Computed values

Within r²SCAN+rVV10, the ZrN(100)–1L HfSe₂ interface is found to have a unrelaxed work of separation of 1.48 J/m², a spacing of 2.82 Å, a work function of the contact of 2.20 eV and a change of vacuum level on adding the sheet of 2.54 eV.

the Sb(0001)–1L WSe₂ interface was studied in r²SCAN+rVV10, where its unrelaxed work of separation equals 0.258 J/m², its spacing equals 3.53 Å, its work function of the contact equals 4.21 eV and its change of vacuum level on adding the sheet equals -0.0903 eV.

the Nb(110)–1L GeSe interface was studied in r²SCAN+rVV10 (remark: the sheet didn't stay whole), where its unrelaxed work of separation equals 4.19 J/m², its spacing equals 2.03 Å, its work function of the contact equals 4.71 eV and its change of vacuum level on adding the sheet equals 0.0397 eV.

the Pd(110)–1L PtTe₂ interface was studied in r²SCAN+rVV10, where its unrelaxed work of separation equals 2.222 J/m², its spacing equals 1.972 Å and its work function of the contact equals 4.850 eV.

Within r²SCAN+rVV10, the Ru(101̄0)–1L MoS₂ interface is found to have a unrelaxed work of separation of 1.88 J/m², a spacing of 2.18 Å, a work function of the contact of 4.83 eV and a change of vacuum level on adding the sheet of 0.155 eV.

the Ag(111)–1L GeS interface was studied in r²SCAN+rVV10, where its unrelaxed work of separation equals 0.811 J/m², its spacing equals 2.618 Å, its work function of the contact equals 4.505 eV and its change of vacuum level on adding the sheet equals -0.254 eV.

Within r²SCAN+rVV10, monolayer WSi2N4 on TaSe2 is found to have a unrelaxed work of separation of 0.308 J/m², a spacing of 3.366 Å, a work function of the contact of 5.611 eV and a change of vacuum level on adding the sheet of -0.437 eV.

the graphite–1L HfSe₂ interface was studied in r²SCAN+rVV10, where its unrelaxed work of separation equals 0.289 J/m², its spacing equals 3.55 Å, its work function of the contact equals 4.31 eV and its change of vacuum level on adding the sheet equals 0.675 eV.